First-principles data

compound  space group  method  result
barium manganese zinc germanide Ba$_{4}$MnZn$_{3}$Ge$_{4}$  #121  GGA-PBEsol  single-crystal elastic constant C13 21.24 GPa; single-crystal elastic constant C33 40.24 GPa; single-crystal elastic constant C44 18.86 GPa; largest single-site spin moment (m$_{max}$) 3.663 μ_B; ν (Hill average) 0.211; aggregate compressional wave velocity V$_{P}$ 3.239 km s⁻¹
Pd-Au-Al compound Pd$_{2}$AuAl  #123  GGA-PBEsol  single-crystal elastic constant C13 163.5 GPa; single-crystal elastic constant C33 212.3 GPa; single-crystal elastic constant C44 82.44 GPa; ν (Hill average) 0.366; aggregate compressional wave velocity V$_{P}$ 4.508 km s⁻¹; polycrystalline shear wave velocity 2.070 km s⁻¹
HgZn$_{2}$S$_{2}$Se  #156  GGA-PBEsol  single-crystal elastic constant C13 45.15 GPa; single-crystal elastic constant C33 120.8 GPa; single-crystal elastic constant C44 21.70 GPa; ν (Hill average) 0.336; aggregate compressional wave velocity V$_{P}$ 4.092 km s⁻¹; polycrystalline shear wave velocity 2.033 km s⁻¹
Fe-In compound Fe$_{2}$In$_{3}$  #164  GGA-PBEsol  single-crystal elastic constant C13 42.97 GPa; single-crystal elastic constant C33 194.5 GPa; single-crystal elastic constant C44 43.45 GPa; largest single-site spin moment (m$_{max}$) 2.252 μ_B; ν (Hill average) 0.344; aggregate compressional wave velocity V$_{P}$ 4.050 km s⁻¹
Ti-Rh-Co compound Ti$_{3}$RhCo$_{2}$  #123  GGA-PBEsol  single-crystal elastic constant C13 162.8 GPa; single-crystal elastic constant C33 198.5 GPa; single-crystal elastic constant C44 63.08 GPa; largest single-site spin moment (m$_{max}$) 0.638 μ_B; ν (Hill average) 0.375; aggregate compressional wave velocity V$_{P}$ 5.697 km s⁻¹
CoNi5  P4/mmm  GGA-PBEsol  single-crystal elastic constant C13 181.8 GPa; single-crystal elastic constant C33 334.0 GPa; single-crystal elastic constant C44 156.0 GPa; largest single-site spin moment (m$_{max}$) 1.711 μ_B; ν (Hill average) 0.288; aggregate compressional wave velocity V$_{P}$ 6.429 km s⁻¹
Y-Co-Ni compound Y$_{3}$Co$_{7}$Ni$_{2}$  #166  GGA-PBEsol  single-crystal elastic constant C13 98.67 GPa; single-crystal elastic constant C33 232.6 GPa; single-crystal elastic constant C44 49.44 GPa; largest single-site spin moment (m$_{max}$) 1.215 μ_B; ν (Hill average) 0.346; aggregate compressional wave velocity V$_{P}$ 5.125 km s⁻¹
LiHg2AlSe4  I-4  WC  single-crystal elastic constant C13 39.41 GPa; single-crystal elastic constant C33 57.72 GPa; single-crystal elastic constant C44 16.49 GPa; ν (Hill average) 0.366; aggregate compressional wave velocity V$_{P}$ 3.265 km s⁻¹; polycrystalline shear wave velocity 1.502 km s⁻¹